r²SCAN gives monoclinic SrAu11Sn (#12) a CIE L* of 85, an a* (CIELAB colour) of 0.00, a colour coordinate b* of 12 and a metric chroma C*ab of 12.

r²SCAN gives pyrite-type OsTe2 a CIE L* of 74, an a* (CIELAB colour) of -1, a colour coordinate b* of 0.00 and a metric chroma C*ab of 1.

r²SCAN gives orthorhombic Ba4Pt3Cu (#25) a CIE L* of 71, an a* (CIELAB colour) of -3, a colour coordinate b* of 0.00 and a metric chroma C*ab of 3.

r²SCAN gives monoclinic CaLa2Pd4Ga2 (#12) a CIE L* of 77, an a* (CIELAB colour) of 2, a colour coordinate b* of 8 and a metric chroma C*ab of 8.

r²SCAN gives monoclinic CaMgAg (#12) a CIE L* of 92, an a* (CIELAB colour) of -1, a colour coordinate b* of 3 and a metric chroma C*ab of 4.

r²SCAN predicts that orthorhombic La2Ni3As (#69) has a CIE L* of 79, an a* (CIELAB colour) of 1, a colour coordinate b* of 4 and a metric chroma C*ab of 5.

r²SCAN predicts that cubic Zn4InSn (#216) has a CIE L* of 97, an a* (CIELAB colour) of 0.00, a colour coordinate b* of 0.00 and a metric chroma C*ab of 0.00.

r²SCAN gives tetragonal Pd2NbGa (#123) a CIE L* of 77, an a* (CIELAB colour) of 5, a colour coordinate b* of 8 and a metric chroma C*ab of 9.

r²SCAN predicts that hexagonal YbCdSn (#189) has a CIE L* of 82, an a* (CIELAB colour) of 0.00, a colour coordinate b* of 1 and a metric chroma C*ab of 2.

r²SCAN gives tetragonal Sc3Ir2Ag (#123) a CIE L* of 74, an a* (CIELAB colour) of 5, a colour coordinate b* of 15 and a metric chroma C*ab of 16.

r²SCAN gives orthorhombic WNiSi (#62) a CIE L* of 76, an a* (CIELAB colour) of -2, a colour coordinate b* of 0.00 and a metric chroma C*ab of 2.

r²SCAN+rVV10 predicts that rhombohedral La2TeI2 (#166) has a CIE L* of 53, an a* (CIELAB colour) of 1, a colour coordinate b* of 19 and a metric chroma C*ab of 19.

r²SCAN predicts that tetragonal Sr2AgZn3Si4 (#115) has a CIE L* of 73, an a* (CIELAB colour) of 3, a colour coordinate b* of -6 and a metric chroma C*ab of 7.

r²SCAN gives tetragonal ThGeS (#139) a CIE L* of 68, an a* (CIELAB colour) of 0.00, a colour coordinate b* of 1 and a metric chroma C*ab of 1.

r²SCAN gives tetragonal La2RuAuC (#123) a CIE L* of 80, an a* (CIELAB colour) of -1, a colour coordinate b* of 10 and a metric chroma C*ab of 10.

r²SCAN predicts that hexagonal ZrZnIn (#194) has a CIE L* of 73, an a* (CIELAB colour) of 3, a colour coordinate b* of 2 and a metric chroma C*ab of 3.

r²SCAN predicts that tetragonal VPd4Pt4 (#139) has a CIE L* of 89, an a* (CIELAB colour) of 0.00, a colour coordinate b* of 3 and a metric chroma C*ab of 3.

r²SCAN+rVV10 predicts that tetragonal CaAc2InN (#123) has a CIE L* of 73, an a* (CIELAB colour) of 0.00, a colour coordinate b* of 1 and a metric chroma C*ab of 1.

r²SCAN gives TaCoZn (Cmcm) a CIE L* of 79, an a* (CIELAB colour) of 1, a colour coordinate b* of 3 and a metric chroma C*ab of 3.

r²SCAN gives Tm3Cu4Sn4 (Immm) a CIE L* of 75, an a* (CIELAB colour) of 0.00, a colour coordinate b* of -3 and a metric chroma C*ab of 3.

r²SCAN predicts that orthorhombic Au2Sb (#63) has a CIE L* of 92, an a* (CIELAB colour) of 0.00, a colour coordinate b* of 2 and a metric chroma C*ab of 2.

r²SCAN+U predicts that cubic Bi2Fe2O7 (#227) has a CIE L* of 62, an a* (CIELAB colour) of 0.00, a colour coordinate b* of -2 and a metric chroma C*ab of 2.

r²SCAN gives tetragonal Ti3Fe2Ag (#123) a CIE L* of 76, an a* (CIELAB colour) of 3, a colour coordinate b* of 0.00 and a metric chroma C*ab of 3.

r²SCAN predicts that trigonal Yb2O2Se (#164) has a CIE L* of 40, an a* (CIELAB colour) of 4, a colour coordinate b* of -4 and a metric chroma C*ab of 5.